{"formula": "CrB-type yttrium monosilicide", "sg": "#63", "case": "uniaxially strained by +1.6% along [100]", "xc": "r²SCAN", "wavenumber of the lowest-lying optical phonon at the Brillouin zone centre (negative if imaginary) [1/cm]": 148.4}
{"formula": "KPdAlF6", "sg": "P312", "xc": "r²SCAN", "mh* (ab plane) [m₀]": 28}
{"formula": "Mn2AsO6", "sg": "#150", "xc": "r²SCAN+U", "volume scaling exponent of the magnetic moment": 0.41, "modulus of hydrostatic compression [GPa]": 195}
{"formula": "Ba12V4O19", "sg": "#12", "case": "(111)-oriented surface, outermost layer 2 O, subsurface Ba and BaO2", "xc": "r²SCAN", "work function Φ [eV]": 2.41}
{"formula": "CoGa2IrO8", "sg": "#65", "xc": "r²SCAN+U", "EFG tensor eigenvalue Vzz for Co [×10²¹ V/m²]": 10.5, "ηQ(Co)": 0.99, "size of the Co NMR quadrupolar coupling CQ [MHz]": 107, "highest zero-field quadrupole resonance frequency of the Co nuclei [MHz]": 20.5, "EFG tensor eigenvalue Vzz for Ga [×10²¹ V/m²]": 3.69, "ηQ(Ga)": 0.59}
{"formula": "MgZn4Se4Te", "sg": "#44", "xc": "rVV10", "directionally averaged hole effective mass (harmonic mean) [m₀]": 0.252}
{"formula": "Mn2IrSi", "sg": "I-4m2", "xc": "r²SCAN", "real part of the dielectric constant at a wavelength of 633 nm": 11, "imaginary part of the dielectric function at 633 nm": 23}
{"formula": "RbKUS4", "sg": "#63", "xc": "r²SCAN+rVV10", "CBM effective mass [m₀]": 2.30}
{"formula": "PbUV2O9", "sg": "#14", "xc": "r²SCAN", "hole effective mass mh* at 6° from [100] [m₀]": 2.5, "hole effective mass along the b axis [m₀]": 3.5, "effective hole mass along a direction tilted 6° from the normal to the a–b plane [m₀]": 3.8}
{"formula": "inverse spinel nickel(II) aluminate", "sg": "#91", "case": "(100)-oriented surface, outermost layer a half-occupied layer of Ni2O4, subsurface NiAl3O4, from the bulk band edges", "xc": "HSE", "surface electron affinity (EA) [eV]": 1.36}
{"formula": "baria (BaO)", "sg": "#194", "xc": "r²SCAN+rVV10", "calculated energy gap [eV]": 2.39, "measured": "BaO (Fm-3m): band gap 4.2 eV (single crystal)"}
{"formula": "Pt3Sn2Ge2", "sg": "#12", "xc": "r²SCAN", "DOS at the Fermi level [per eV per atom]": 0.32}
{"formula": "SrBiCuS3", "sg": "#63", "xc": "HSE", "calculated min. direct gap [eV]": 2.41, "calculated band-gap energy (incl. SOC) [eV]": 1.49, "calculated min. direct gap (incl. SOC) [eV]": 1.78}
{"formula": "MgAl2Se4", "sg": "#82", "xc": "DFT-LDA", "CBM effective mass [m₀]": 0.22}
{"formula": "AgGaTeS", "sg": "#9", "xc": "GW (G₀W₀@r²SCAN)", "calculated energy gap [eV]": 1.70}
{"formula": "FeCoPt4Ni4", "sg": "#99", "case": "(110)-oriented surface, 3.8 Å thick", "xc": "r²SCAN", "work function Φ [eV]": 5.11}
{"formula": "Tl(0001) on AlN(10−10) (wurtzite structure)", "xc": "r²SCAN+rVV10", "remark": "this method failed its lab check", "work of separation (WoS) [J/m²]": 0.94, "adhesion energy Wad (capped at twice the metal's surface energy) [J/m²]": 0.94, "wetting angle θ [deg]": 0}
{"formula": "Ti3Pt4", "sg": "#139", "case": "uniaxially strained by -1.6% along [100]", "xc": "HSEsol", "atomic volume [A^3/atom]": 15.4}
{"formula": "Ba6SbAs2P", "sg": "P21/c", "xc": "r²SCAN+rVV10", "calculated min. direct gap (incl. SOC) [eV]": 1.04}
{"formula": "amorphous Hf90Ba10 oxide", "xc": "r²SCAN+rVV10", "remark": "a learned potential made the glass", "ρ [g/cm^3]": 8.84}
{"formula": "Cr4Mg", "sg": "#87", "xc": "r²SCAN+rVV10", "calculated energy gap [eV]": 0.00}
{"formula": "BaCeW2N6", "sg": "#38", "xc": "r²SCAN", "EFG tensor eigenvalue Vzz for Ba [×10²¹ V/m²]": 2.28, "ηQ(Ba)": 0.92, "size of the Ba NMR quadrupolar coupling CQ [MHz]": 13.0, "highest zero-field quadrupole resonance frequency of the Ba nuclei [MHz]": 7.35, "EFG tensor eigenvalue Vzz for W [×10²¹ V/m²]": 29.6, "ηQ(W)": 0.08}
{"formula": "orthorhombic germanium disulphide", "xc": "r²SCAN+rVV10", "mean Bader atomic volume of germanium [Å³]": 12.5, "mean Bader atomic volume of sulfur [Å³]": 31.0}
{"formula": "BiSiTe3", "sg": "#148", "case": "T = 600 K", "xc": "r²SCAN+rVV10", "third-order anharmonic force in classically sampled thermal configurations as a percent of the harmonic force": 26, "percentage of the inverse lifetime of heat-carrying phonons due to four-phonon collisions": 14, "100 × κC/(κP + κC)": 11}